DFT results

According to r2SCAN+rVV10 with dielectric-dependent hybrid r2SCAN band edges, P-4m2 InGaP2 (112) [zincblende (110)] grown on Fd-3m Ge (110), coincidence cell 2 (remark: not checked against measurements) has a barrier height for holes going from the film to the substrate of -0.95 eV and a barrier height for electrons going from the substrate to the film of 0.33 eV.
According to HSE06 + spin-orbit coupling, trigonal BiSiTe3 (space group P-31m) has a 300 K intrinsic carrier concentration of 3.4e+15 cm⁻³, a 600 K intrinsic carrier concentration of 3.7e+17 cm⁻³ and a 900 K intrinsic carrier concentration of 2.8e+18 cm⁻³.
According to r2SCAN meta-GGA, tetragonal MgPt5Te (space group P4/mmm) has a bare plasma frequency ω_pl of 2.38 eV, a Fermi velocity v_F (rms) of 4.85 ×10⁵ m/s, a ρλ of 45.2 ×10⁻¹⁶ Ω m², a smallest principal plasma frequency of 2.20 eV, a maximum plasma frequency of 2.47 eV and a best-axis ρλ of 40.4 ×10⁻¹⁶ Ω m².
At the r2SCAN+U level, orthorhombic Ba5Ti4MoO15 (space group Cmmm) shows a mean atoms-in-molecules (AIM) charge on Ba of 1.57 e, a mean atoms-in-molecules (AIM) charge on Ti of 2.36 e, a mean atoms-in-molecules (AIM) charge on Mo of 2.32 e and a mean atoms-in-molecules (AIM) charge on O of -1.31 e.
According to r2SCAN+U, orthorhombic Ba3CaCuSi6O17 (space group Ama2) has an E_form of -3.12 eV per atom.
At the r2SCAN meta-GGA level, tetragonal NiPd2Ag (space group P4/mmm) shows a density of 10.9 g/cm^3.
At the r2SCAN meta-GGA level, tetragonal Y2NiAg (space group P4/mmm) shows a n(Y 4d) per atom summed over filled states of 2.2, an occupied Y 4d band centre relative to E_F of -1.95 eV, a n(Ni 3d) per atom summed over filled states of 8.9, an occupied Ni 3d band centre relative to E_F of -1.81 eV, a n(Ag 4d) per atom summed over filled states of 9.7 and an occupied Ag 4d band centre relative to E_F of -5.25 eV.
At the r2SCAN meta-GGA level, orthorhombic AgPdPtO4 (space group Imma) shows a mean atoms-in-molecules (AIM) charge on Ag of 0.75 e, a mean atoms-in-molecules (AIM) charge on Pd of 1.21 e, a mean atoms-in-molecules (AIM) charge on Pt of 1.59 e and a mean atoms-in-molecules (AIM) charge on O of -0.89 e.
According to r2SCAN+rVV10, Sr4PSe2Br (space group P2/m) has an n-type DOS effective mass of 0.51 m_0, a 300 K effective density of conduction-band states N_C of 9.2e+18 cm⁻³, an energy separation between the two lowest conduction bands of 0.81 eV, a hole mass of 0.72 m_0, a hole density-of-states effective mass of 1.1 m_0 and an effective density of states at the valence band edge at 300 K of 2.8e+19 cm⁻³.
According to r2SCAN meta-GGA, rhombohedral Ca2Co7 (space group R-3m) has a Fermi-level density of states of 0.50 per eV per atom.
At the diffusion Monte Carlo on cohesion (with LDA's fixed nodes) level, ScCl3 (space group C2/m) shows a DMC atomization energy per atom of 4.43 eV per atom. Experiment gives ScCl3 (R-3) a cohesive energy of 4.45 eV per atom (heats of formation).
According to r2SCAN meta-GGA, tetragonal Ba5Ca2Nb3O15 (space group I4/m) has a Bader volume averaged over Ba sites of 23.1 Å^3, a Bader volume averaged over Ca sites of 10.9 Å^3, a Bader volume averaged over Nb sites of 8.9 Å^3 and a Bader volume averaged over O sites of 14.2 Å^3.